DFT results

ordered Ta0.25Nb0.75Fe2 in R3m, FM; hybrid DFT (HSE06); volume 14 Å³ per atom
Ba2BiZrO6 in P-1; DFT (r2SCAN); volume 16 Å³ per atom